DFT results

HSE predicts that CF-type monocalcium aluminate (-1.5% (001) biaxial strain) has a computed smallest direct gap of 6.655 eV.
r2SCAN+rVV10 predicts that Ti2Te3 (space group P-31c) has a net spin moment (with spin-orbit coupling) of 0.87 μB per formula unit.
HSE gives GaP(100) on AlP(100), fit 2 a valence offset (film less substrate) of 0.60 eV. Experimentally, the interface of AlP with GaP (zincblende) has a valence band offset of 0.55 eV (GaP's edge is the higher).
r2SCAN+rVV10 predicts that nickel(II) telluride (space group P4/nmm, no. 129) has a formation energy of -0.16 eV/atom. Experimentally, NiTe (NiAs type, P63/mmc) has a formation enthalpy of -37.6 kJ/mol (298 K).